Calculations on Sn3ZrS7Te [P3m1] with BEEF-vdW (remark: doubtful: it relaxed to a cell whose proportions differ from the given one's by over 8%) yield a unit-cell volume of 316.2 Å³ and a number of atoms in the cell of 12.
With LDA, we obtain for MgPbPAs [I212121] a cell volume of 424.2 Å³ and a number of atoms in the cell of 16.
With rigid-ion Morse (force field), we obtain for ZnNi3O4 [R-3m] a unit-cell volume (hexagonal axes, 24 atoms) of 219.8 Å³.
Calculations on D022 TaAl3 [I4/mmm] with LAK yield a cell volume of 126.9 Å³ and a number of formula units Z of 2.
Calculations on GaVC2 [P3m1] with PBEsol yield a volume of the conventional unit cell of 143.1 Å³ and a number of atoms in the cell of 12.
Calculations on hexagonal gadolinium(III) oxide [P-3m1] with r²SCAN+rVV10 yield a unit-cell volume (5 atoms) of 70.20 Å³ and a volume per atom of 14.04 Å³.
With r2SCAN, we obtain for Y4Ni3Ga [Pmm2] a unit-cell volume of 167.4 Å³ and a number of formula units Z of 1.
Calculations on MnGa2 [P4/mmm] with r2SCAN yield a cell volume V (3 atoms) of 48.93 Å³ and a volume per atom of 16.31 Å³.